DFT results

Crystal & Symmetry & Theory & Result \\
\hline
orthorhombic germanium(IV) sulfide & #58 & PET-OMat-S (machine-learned potential) & conventional cell volume (6 atoms) 136.3 Å³ \\
NbNiSi & F-43m & DFT (PBEsol) & cell volume V 178.1 Å³; number of atoms in the cell 12 \\
monoclinic Fe1 Nb1 Te3 & #11 & r2SCAN+rVV10 & cell volume V 267.9 Å³; number of formula units Z 2; volume per atom 26.79 Å³ \\
orthorhombic N8 Ta5 V3 & #42 & r2SCAN meta-GGA & volume of the unit cell (64 atoms) 643.0 Å³ \\
schiavinatoite (NbBO$_4$) & - & r2SCAN+rVV10 & unit cell volume (24 atoms) 211.9 Å³ \\
tetragonal Al2 La1 Ni1 Rh1 & #129 & DFT (PBEsol) & unit cell volume 177.4 Å³; number of formula units Z 2 \\
orthorhombic Cs1 Hg1 Se2 Zn1 & #67 & DFT (PBEsol) & unit-cell volume 623.1 Å³; number of formula units Z 4 \\
LaSi2 & P4132 & PBE+D3(BJ) & volume of the conventional unit cell 257.3 Å³; number of formula units Z 4; volume per atom 21.45 Å³ \\
cubic strontium disilicide & - & r2SCAN meta-GGA & unit-cell volume 279.7 Å³; number of formula units Z 4 \\
orthorhombic tridymite (SiO2) & C2221 & PET-OMat-S (machine-learned potential) & unit cell volume 375.1 Å³; number of formula units Z 8 \\
orthorhombic B1 Ca2 N1 & #62 & r2SCAN meta-GGA & volume of the conventional unit cell (Z = 4) 307.0 Å³ \\
C40 chromium disilicide & - & SevenNet-0 (machine-learned potential) & cell volume (9 atoms) 107.0 Å³ \\
rhombohedral Cd1 F6 Pt1 & #148 & PET-OMAD-S (machine-learned potential) & volume of the conventional unit cell (hexagonal axes, 24 atoms) 335.3 Å³ \\
tetragonal Cr1 Er1 O4 & #141 & r2SCAN meta-GGA & cell volume V 307.2 Å³; number of atoms in the cell 24 \\
orthorhombic In3 Sn1 & #59 & DFT (PBEsol) & cell volume (Z = 2) 206.8 Å³; volume per atom 25.86 Å³ \\
cubic Ir1 Li1 Sn1 Zr1 & #216 & r2SCAN meta-GGA & unit cell volume (Z = 4) 269.2 Å³ \\
monoclinic Ag1 K1 O1 S3 Zn3 & #8 & SevenNet-0 (machine-learned potential) & unit-cell volume 361.5 Å³; number of formula units Z 2 \\
triclinic Li1 Nb2 O5 & #1 & HSE06 hybrid DFT & volume of the unit cell 183.8 Å³; number of formula units Z 2 \\
L10 NiFe & #123 & DFT (PBEsol) & unit-cell volume 21.55 Å³; number of atoms in the cell 2; volume per atom 10.78 Å³ \\
monoclinic Br1 I1 In2 & #12 & r2SCAN meta-GGA & unit cell volume 565.0 Å³; number of formula units Z 4 \\
BaAg2TiTeS2Se & P1 & SevenNet-l3i5 (machine-learned potential) & unit cell volume 232.1 Å³; number of atoms in the cell 8 \\
trigonal Cd2 Se1 Te1 & #156 & DFT-LDA & cell volume 122.2 Å³; number of formula units Z 1; volume per atom 30.55 Å³ \\
orthorhombic caesium tellurate & #62 & r2SCAN+rVV10 & unit-cell volume 641.8 Å³; number of formula units Z 4 \\
monoclinic Mn1 N1 P1 V1 & #9 & DFT (PBEsol) & volume of the unit cell (Z = 8) 345.1 Å³ \\
tetragonal Ca2 Ga1 N1 Rh1 & #123 & r2SCAN+SOC & unit cell volume 94.29 Å³; number of atoms in the cell 5 \\
Ba4Ir2AlGa & Pm & HSE12s & unit cell volume 298.7 Å³; number of atoms in the cell 8; volume per atom 37.34 Å³ \\
tetragonal Ba4 F4 Ir1 Rh3 Sb4 & #121 & PET-MAD-S 1.6 (machine-learned potential) & unit-cell volume (Z = 2) 730.8 Å³ \\
tetragonal Hf2 Pt2 Sb1 Tl1 & #122 & r2SCAN meta-GGA & unit-cell volume 516.8 Å³; number of formula units Z 4; volume per atom 21.53 Å³ \\
anti-CdCl2-type yttrium hypocarbide & - & optB86b-vdW & conventional cell volume (hexagonal axes, Z = 3) 202.4 Å³ \\
orthorhombic Au4 Ga1 K1 & #63 & r2SCAN meta-GGA & unit-cell volume (Z = 4) 540.0 Å³ \\
CoV & Pm-3m & DFT (PBEsol) & unit-cell volume (2 atoms) 23.34 Å³ \\
SnPb2CGe2 & I-4m2 & r2SCAN meta-GGA & volume of the conventional unit cell 315.3 Å³; number of formula units Z 2; volume per atom 26.27 Å³ \\